First-principles data

[r2SCAN meta-GGA] Pd2 Sb1 Sr1 [Pnma, #62]: unit cell volume = 360.8 Å³, number of atoms in the cell = 16
[r2SCAN meta-GGA] Cs1 Pb3 Rh3 [R-3m, #166]: unit cell volume (hexagonal axes) = 633.4 Å³, number of formula units Z = 3
[PET-MAD-S 1.6 (machine-learned potential)] gamma-CsPbCl3: unit-cell volume (20 atoms) = 675.4 Å³
[MS1] Cd1 Mg1 S2 [P3m1, #156]: cell volume V = 97.11 Å³, number of formula units Z = 1, volume per atom = 24.28 Å³
[r2SCAN meta-GGA] CsCl-type FeCo: unit cell volume = 22.83 Å³, number of formula units Z = 1, volume per atom = 11.41 Å³
[DFT (PBEsol)] Ge6 S5 [C2/m, #12]: unit-cell volume = 417.0 Å³, number of formula units Z = 2
[EAM (force field)] Al1 Pd1 Pt2 [P4/mmm, #123]: volume of the unit cell = 59.71 Å³, number of atoms in the cell = 4
[PET-OMAD-S (machine-learned potential)] Al2 As1 In2 Sb3 [R3m, #160]: volume of the conventional unit cell (hexagonal axes, 24 atoms) = 723.5 Å³
[SCAN] Cd1 Cs1 Mg1 Rb1 Sb2 [Pmm2, #25]: conventional cell volume = 212.2 Å³, number of formula units Z = 1, volume per atom = 35.37 Å³
[r2SCAN+U] Mo7 O56 P16 Ru1 [P-1, #2]: volume of the unit cell = 1034 Å³, number of atoms in the cell = 80, volume per atom = 12.92 Å³
[r2SCAN+rVV10] SnSiTe3 [C2/m]: unit cell volume (Z = 4) = 676.2 Å³
[r2SCAN meta-GGA] WC-type TaC: conventional cell volume = 23.00 Å³, number of formula units Z = 1
[PET-MAD-S 1.6 (machine-learned potential)] hexagonal diamond Si [P63/mmc]: volume of the unit cell (4 atoms) = 80.84 Å³
[DFT (PBEsol)] fcc Au: unit cell volume (4 atoms) = 67.99 Å³
[r2SCAN meta-GGA] Ba1 F6 Rh1 [R-3m, #166]: cell volume (hexagonal axes) = 348.5 Å³, number of formula units Z = 3, volume per atom = 14.52 Å³
[r2SCAN meta-GGA] C4 Cr1 Hf1 Ti2 [C2/m, #12]: unit-cell volume (16 atoms) = 167.1 Å³
[r2SCAN+rVV10] ordered Si0.5Ge0.5 [P3m1, #156]: volume of the unit cell (6 atoms) = 127.9 Å³
[r2SCAN meta-GGA] As4 Ge3 Pt7 Ti6 [R3, #146]: cell volume (hexagonal axes) = 1099 Å³, number of formula units Z = 3
[revPBE] Cd1 Cs1 Se3 Sm1 [Cmcm, #63]: conventional cell volume (Z = 4) = 854.4 Å³, volume per atom = 35.60 Å³
[r2SCAN meta-GGA] F6 Fe1 Mn2 [P42/mnm, #136]: cell volume V = 227.9 Å³, number of atoms in the cell = 18
[MACE-MPA-0 (machine-learned potential)] MoAs [I41md]: unit cell volume = 127.2 Å³, number of atoms in the cell = 8, volume per atom = 15.89 Å³
[r2SCAN meta-GGA] Li1 O3 V1 [Cc, #9]: cell volume V (Z = 4) = 304.0 Å³
[PET-OMAD-S (machine-learned potential)] As1 Li3 Te4 [I-42m, #121]: volume of the conventional unit cell (16 atoms) = 472.8 Å³
[r2SCAN meta-GGA] In1 Ir6 Ti5 [Cmmm, #65]: volume of the unit cell (24 atoms) = 364.6 Å³